Computed values

When NiAs-type PdTe is calculated with DFT (r2SCAN), the volume of the conventional unit cell is 86.92 Å³, the number of formula units Z is 2 and the volume per atom is 21.73 Å³.